Simulation summary

Ba3HfTi2O9 [Amm2, no. 38] by GGA-PBEsol => unit cell volume (Z = 2) 400.0 Å³
Rb5PF2 [P4/mmm, no. 123] by PET-MAD-S 1.6+D3(BJ) (machine-learned potential) => unit cell volume 271.7 Å³, number of formula units Z 1, volume per atom 33.96 Å³
Ca2BiNbO6 [Pmm2, no. 25] by MACE-MPA-0 (machine-learned potential) => unit cell volume (Z = 1) 173.2 Å³, volume per atom 17.32 Å³
NaBiS2 (sodium bismuth disulfide) [I41/amd, no. 141] by MACE-MPA-0 (machine-learned potential) => unit cell volume 384.2 Å³, number of formula units Z 4
SrCu2Ge [R-3m, no. 166] by r²SCAN => unit cell volume (hexagonal axes, Z = 3) 243.5 Å³
Ru2GaSn [Fm-3m, no. 225] by r²SCAN => unit cell volume 239.4 Å³, number of atoms in the cell 16
MgZn4Se3Te2 [R3m, no. 160] by GGA-PBEsol => unit cell volume (hexagonal axes, 30 atoms) 762.0 Å³
Co2NiSi [I-4m2, no. 119] by r²SCAN => unit cell volume (8 atoms) 84.08 Å³
PtPd6Ag [Fm-3m] by r²SCAN+SOC => unit cell volume 485.7 Å³, number of formula units Z 4
BaGaAu4 [P6/mmm, no. 191] by PET-OMAD-S (machine-learned potential) => unit cell volume 135.9 Å³, number of formula units Z 1, volume per atom 22.65 Å³
Ce2Ru2In [Cmmm, no. 65] by r²SCAN => unit cell volume 222.4 Å³, number of formula units Z 2
KLaSe2 [P63/mmc, no. 194] by r²SCAN+D3(BJ)-ATM => unit cell volume (8 atoms) 256.3 Å³
LiMnRhO4 [P4122, no. 91] by r²SCAN+U => unit cell volume (28 atoms) 287.3 Å³
Ag2Ni2O5 [Fmmm, no. 69] by r²SCAN+U => unit cell volume 397.1 Å³, number of atoms in the cell 36, volume per atom 11.03 Å³
NaLi2Np3Se6 [C2/m, no. 12] by r²SCAN => unit cell volume (Z = 2) 613.9 Å³
HfZrBr8 [P2, no. 3] by LDA => unit cell volume 294.4 Å³, number of formula units Z 1, volume per atom 29.44 Å³
MnCo3Ga12 [Amm2, no. 38] by r²SCAN => unit cell volume 498.9 Å³, number of formula units Z 2, volume per atom 15.59 Å³
Li2ZnBr2Cl2 [Cmm2, no. 35] by r²SCAN => unit cell volume 350.3 Å³, number of atoms in the cell 14
dolomite-type barium titanium borate by r²SCAN => unit cell volume (hexagonal axes, Z = 3) 361.2 Å³, volume per atom 12.04 Å³
MgCd3Te4 [P-43m] by r²SCAN-L => unit cell volume 280.0 Å³, number of formula units Z 1
CdAlInSeTe3 [P1, no. 1] by MS0 => unit cell volume 229.7 Å³, number of atoms in the cell 7, volume per atom 32.81 Å³
LaPtGaSi [Cmcm, no. 63] by r²SCAN => unit cell volume (Z = 4) 328.9 Å³, volume per atom 20.56 Å³
MgCdSSe [P3m1, no. 156] by LDA => unit cell volume 97.73 Å³, number of atoms in the cell 4
RbBaAs [P4/nmm, no. 129] by PET-OMat-S+D3(BJ) (machine-learned potential) => unit cell volume 257.8 Å³, number of formula units Z 2
YIn6 [P4/nbm, no. 125] by GGA-PBEsol => unit cell volume 358.5 Å³, number of formula units Z 2, volume per atom 25.61 Å³
Al2TeSe [Fmmm, no. 69] by MACE-MPA-0 (machine-learned potential) => unit cell volume 849.5 Å³, number of formula units Z 8
Tl2TeCl6 [P21/c, no. 14] by GGA-PBE => unit cell volume 610.7 Å³, number of formula units Z 2, volume per atom 33.93 Å³
In3Ga4AlN8 [Pm, no. 6] by PET-OMAD-S (machine-learned potential) => unit cell volume 204.1 Å³, number of formula units Z 1
Hf2N2Te [Immm, no. 71] by WC => unit cell volume (Z = 2) 187.6 Å³
Sr5PtC2S2 [Pmmm] by r²SCAN => unit cell volume 279.2 Å³, number of atoms in the cell 10
CaAgAl3 [I4mm, no. 107] by GGA-PBEsol => unit cell volume 201.6 Å³, number of formula units Z 2
Y3Rh7P4 [C2/m, no. 12] by r²SCAN => unit cell volume (28 atoms) 439.6 Å³